ZnCN2 (110) (I-42d) on a Gd3NbO7 (111) (Cmcm) substrate | r2SCAN+rVV10 | work per unit area to separate the interface into two free surfaces 1.34 J m-2 | shortest interfacial contact distance 1.88 Å | interface dipole barrier 2.37 eV
Zn (0001)/Re-terminated ReB2 (0001) (rhenium diboride type) stack | r2SCAN+rVV10 | reversible work per unit area to separate the interface into two free surfaces 3.06 J m-2 | metal–substrate work of adhesion Wa (not exceeding 2σ_metal) 1.15 J m-2 | contact angle 0 degrees | interfacial separation 2.28 Å
MgF2 (110) (P42/mnm) on a TiNiSn (110) (F-43m) substrate | r2SCAN+rVV10 | work per unit area to separate the interface into two free surfaces 0.64 J m-2 | shortest interfacial contact distance 2.10 Å | interface dipole barrier 0.41 eV
SrF2 (110) (Fm-3m) on a CdS (110) (F-43m) substrate | r2SCAN+rVV10 | work per unit area to separate the interface into two free surfaces 0.727 J m-2 | shortest interfacial contact distance 2.30 Å | interface dipole barrier -1.64 eV
CaCN2 (01-12) (R-3m) on a Li3As (0001) (P63/mmc) substrate | r2SCAN+rVV10 | work per unit area to separate the interface into two free surfaces 0.715 J m-2 | shortest interfacial contact distance 1.99 Å | interface dipole barrier -0.114 eV
RbLaSe2 (10-14) (R-3m) on a LaOF (001) (P4/nmm) substrate | r2SCAN+rVV10 | work per unit area to separate the interface into two free surfaces 0.833 J m-2 | shortest interfacial contact distance 2.38 Å | interface dipole barrier -1.16 eV
Ni (110) (Fm-3m) on a SrY2O4 (100) (Pnma) substrate, coincidence cell 3 | r2SCAN+rVV10 (remark: this method failed a lab check: work of separation) | work per unit area to separate the interface into two free surfaces 1.27 J m-2
V (100) (Im-3m) on a CoPt (001) (P4/mmm) substrate | r2SCAN+rVV10 | work per unit area to separate the interface into two free surfaces 4.71 J m-2 | shortest interfacial contact distance 2.46 Å | Φ(film) − Φ(substrate) -1.40 eV